[DFT-r2SCAN] In3Au2IrZr2Hf [#38]: E_hull = 84 meV atom⁻¹, cohesive energy E_c = 4.90 eV per atom, N(E_F) = 0.48 per eV per atom, bare Sommerfeld coefficient = 10.08 mJ/(mol K²), mass per unit volume = 11.84 g/cm3, heat of formation with spin-orbit effects included = -0.602 eV per atom
[DFT-r2SCAN] BaCa2MgPd [P4/mmm]: E_hull = 63 meV atom⁻¹, cohesive energy E_c = 2.71 eV per atom, N(E_F) = 0.53 per eV per atom, bare Sommerfeld coefficient = 6.25 mJ/(mol K²), mass per unit volume = 3.35 g/cm3
[DFT-r2SCAN] NiFe [#12]: E_hull = 80 meV atom⁻¹, cohesive energy E_c = 4.68 eV per atom, N(E_F) = 0.74 per eV per atom, bare Sommerfeld coefficient = 3.48 mJ/(mol K²), mass per unit volume = 8.46 g/cm3 [measured: NiFe (tetrataenite, P4/mmm): density 8.275 g/cm³ (calculated from cell)]
[DFT-r2SCAN] Ga3CoLa3Ge2 [#189]: E_hull = 105 meV atom⁻¹, cohesive energy E_c = 4.32 eV per atom, N(E_F) = 0.38 per eV per atom, bare Sommerfeld coefficient = 8.19 mJ/(mol K²), mass per unit volume = 6.92 g/cm3
[DFT-r2SCAN] Co3Ni2 [R-3m]: E_hull = 37 meV atom⁻¹, cohesive energy E_c = 4.68 eV per atom, N(E_F) = 0.79 per eV per atom, bare Sommerfeld coefficient = 9.35 mJ/(mol K²), mass per unit volume = 9.20 g/cm3
[DFT-r2SCAN] Na2Zn3GeP4 [Cm]: E_hull = 47 meV atom⁻¹, cohesive energy E_c = 2.80 eV per atom, N(E_F) = 0.03 per eV per atom, bare Sommerfeld coefficient = 0.8 mJ/(mol K²), mass per unit volume = 3.71 g/cm3
[r2SCAN+rVV10] WV3Te7Se [#160]: E_hull = 125 meV atom⁻¹, cohesive energy E_c = 4.00 eV per atom, N(E_F) = 0.11 per eV per atom, bare Sommerfeld coefficient = 3.1 mJ/(mol K²), mass per unit volume = 7.18 g/cm3, heat of formation with spin-orbit effects included = -0.366 eV per atom
[r2SCAN+rVV10] wurtzite-stannite SnHgAg2Se4: E_hull = 14 meV atom⁻¹, cohesive energy E_c = 2.93 eV per atom, N(E_F) = 0.004 per eV per atom, bare Sommerfeld coefficient = 0.072 mJ/(mol K²), mass per unit volume = 6.40 g/cm3, heat of formation with spin-orbit effects included = -0.264 eV per atom [measured: density 6.523 g/cm³ (orthorhombic, calculated from X-ray cell)]
[DFT-r2SCAN] PtCo3N [#221]: E_hull = 58 meV atom⁻¹, cohesive energy E_c = 4.97 eV per atom, N(E_F) = 0.86 per eV per atom, bare Sommerfeld coefficient = 10.10 mJ/(mol K²), mass per unit volume = 11.76 g/cm3, heat of formation with spin-orbit effects included = -0.026 eV per atom
[DFT-r2SCAN] Ga2ZnRuLa [#123]: E_hull = 86 meV atom⁻¹, cohesive energy E_c = 3.95 eV per atom, N(E_F) = 0.53 per eV per atom, bare Sommerfeld coefficient = 6.20 mJ/(mol K²), mass per unit volume = 6.97 g/cm3
[DFT-r2SCAN] Pd2RhHf [#123]: E_hull = 29 meV atom⁻¹, cohesive energy E_c = 5.82 eV per atom, N(E_F) = 0.73 per eV per atom, bare Sommerfeld coefficient = 6.88 mJ/(mol K²), mass per unit volume = 13.24 g/cm3, heat of formation with spin-orbit effects included = -0.822 eV per atom
[DFT-r2SCAN] PdEuAt4O12 [#5]: E_hull = 53 meV atom⁻¹, N(E_F) = 0.32 per eV per atom, bare Sommerfeld coefficient = 13.7 mJ/(mol K²), mass per unit volume = 8.07 g/cm3, heat of formation with spin-orbit effects included = -0.656 eV per atom
[DFT-r2SCAN] BaIn2Sn [P21/m]: E_hull = 55 meV atom⁻¹, cohesive energy E_c = 3.05 eV per atom, N(E_F) = 0.36 per eV per atom, bare Sommerfeld coefficient = 3.44 mJ/(mol K²), mass per unit volume = 6.09 g/cm3, heat of formation with spin-orbit effects included = -0.530 eV per atom
[DFT-r2SCAN] ZrAg4F10 [#87]: E_hull = 42 meV atom⁻¹, cohesive energy E_c = 3.90 eV per atom, N(E_F) = 0.38 per eV per atom, bare Sommerfeld coefficient = 13.5 mJ/(mol K²), mass per unit volume = 5.88 g/cm3
[DFT-r2SCAN] NiLuC2 [#38]: E_hull = 0.0 meV atom⁻¹, cohesive energy E_c = 6.47 eV per atom, N(E_F) = 0.22 per eV per atom, bare Sommerfeld coefficient = 2.12 mJ/(mol K²), mass per unit volume = 9.37 g/cm3
[DFT-r2SCAN] PdNi2Co [#160]: E_hull = 87 meV atom⁻¹, cohesive energy E_c = 4.47 eV per atom, N(E_F) = 1.01 per eV per atom, bare Sommerfeld coefficient = 9.48 mJ/(mol K²), mass per unit volume = 9.90 g/cm3
[DFT-r2SCAN] Rh2Mg2Sc [#65]: E_hull = 72 meV atom⁻¹, cohesive energy E_c = 4.30 eV per atom, N(E_F) = 0.31 per eV per atom, bare Sommerfeld coefficient = 3.65 mJ/(mol K²), mass per unit volume = 5.54 g/cm3
[DFT-r2SCAN] CrW4Ta [#123]: E_hull = 100 meV atom⁻¹, cohesive energy E_c = 7.19 eV per atom, N(E_F) = 0.42 per eV per atom, bare Sommerfeld coefficient = 5.94 mJ/(mol K²), mass per unit volume = 17.29 g/cm3, heat of formation with spin-orbit effects included = 0.035 eV per atom
[DFT-r2SCAN] AcCeB12 [#123]: E_hull = 0.0 meV atom⁻¹, cohesive energy E_c = 6.44 eV per atom, N(E_F) = 0.17 per eV per atom, bare Sommerfeld coefficient = 5.7 mJ/(mol K²), mass per unit volume = 5.69 g/cm3, heat of formation with spin-orbit effects included = -0.595 eV per atom
[r2SCAN+rVV10] Bi4Th3La [#65]: E_hull = 10 meV atom⁻¹, cohesive energy E_c = 5.08 eV per atom, N(E_F) = 0.66 per eV per atom, bare Sommerfeld coefficient = 12.40 mJ/(mol K²), mass per unit volume = 10.13 g/cm3, heat of formation with spin-orbit effects included = -0.875 eV per atom
[DFT-r2SCAN] ordered Mg0.5Zn1.5Al [#15]: E_hull = 117 meV atom⁻¹, cohesive energy E_c = 2.19 eV per atom, N(E_F) = 0.29 per eV per atom, bare Sommerfeld coefficient = 2.07 mJ/(mol K²), mass per unit volume = 4.72 g/cm3
[DFT-r2SCAN] AuPd2Ni [#123]: E_hull = 76 meV atom⁻¹, cohesive energy E_c = 4.06 eV per atom, N(E_F) = 0.74 per eV per atom, bare Sommerfeld coefficient = 6.96 mJ/(mol K²), mass per unit volume = 13.24 g/cm3, heat of formation with spin-orbit effects included = 0.003 eV per atom
[DFT-r2SCAN] Ni2Co7 [#162]: E_hull = 32 meV atom⁻¹, cohesive energy E_c = 4.70 eV per atom, N(E_F) = 0.89 per eV per atom, bare Sommerfeld coefficient = 18.81 mJ/(mol K²), mass per unit volume = 9.15 g/cm3
[DFT-r2SCAN] PtCaSrBa2 [#123]: E_hull = 67 meV atom⁻¹, cohesive energy E_c = 3.15 eV per atom, N(E_F) = 0.66 per eV per atom, bare Sommerfeld coefficient = 7.75 mJ/(mol K²), mass per unit volume = 4.18 g/cm3, heat of formation with spin-orbit effects included = -0.395 eV per atom
[DFT-r2SCAN] Al5AuPtLa [#44]: E_hull = 50 meV atom⁻¹, cohesive energy E_c = 4.65 eV per atom, N(E_F) = 0.28 per eV per atom, bare Sommerfeld coefficient = 5.36 mJ/(mol K²), mass per unit volume = 7.30 g/cm3, heat of formation with spin-orbit effects included = -0.782 eV per atom
[r2SCAN+rVV10] ordered NbTe0.5Se1.5 [#187]: E_hull = 30 meV atom⁻¹, cohesive energy E_c = 4.90 eV per atom, N(E_F) = 0.46 per eV per atom, bare Sommerfeld coefficient = 3.27 mJ/(mol K²), mass per unit volume = 6.40 g/cm3, heat of formation with spin-orbit effects included = -0.873 eV per atom
[DFT-r2SCAN] Cr4W3 [#139]: E_hull = 185 meV atom⁻¹, cohesive energy E_c = 5.22 eV per atom, N(E_F) = 0.23 per eV per atom, bare Sommerfeld coefficient = 3.85 mJ/(mol K²), mass per unit volume = 12.97 g/cm3, heat of formation with spin-orbit effects included = 0.193 eV per atom
[DFT-r2SCAN] Zr2Ba2O5 [#123]: E_hull = 95 meV atom⁻¹, cohesive energy E_c = 6.53 eV per atom, N(E_F) = 0.06 per eV per atom, bare Sommerfeld coefficient = 1.17 mJ/(mol K²), mass per unit volume = 6.07 g/cm3
[r2SCAN+rVV10] Ni2BiS [Pmma]: E_hull = 48 meV atom⁻¹, cohesive energy E_c = 4.11 eV per atom, N(E_F) = 0.54 per eV per atom, bare Sommerfeld coefficient = 5.04 mJ/(mol K²), mass per unit volume = 8.48 g/cm3, heat of formation with spin-orbit effects included = -0.225 eV per atom
[DFT-r2SCAN] Ga2Mg3Ba [#71]: E_hull = 24 meV atom⁻¹, cohesive energy E_c = 2.45 eV per atom, N(E_F) = 0.35 per eV per atom, bare Sommerfeld coefficient = 4.92 mJ/(mol K²), mass per unit volume = 3.93 g/cm3
[DFT-r2SCAN] Ba2IrPdGa6 [R-3m]: E_hull = 32 meV atom⁻¹, cohesive energy E_c = 3.81 eV per atom, N(E_F) = 0.47 per eV per atom, bare Sommerfeld coefficient = 11.0 mJ/(mol K²), mass per unit volume = 7.36 g/cm3, heat of formation with spin-orbit effects included = -0.573 eV per atom
[r2SCAN+rVV10] AuLa4SeS2 [#10]: E_hull = 52 meV atom⁻¹, cohesive energy E_c = 5.66 eV per atom, N(E_F) = 0.79 per eV per atom, bare Sommerfeld coefficient = 14.96 mJ/(mol K²), mass per unit volume = 6.85 g/cm3, heat of formation with spin-orbit effects included = -1.978 eV per atom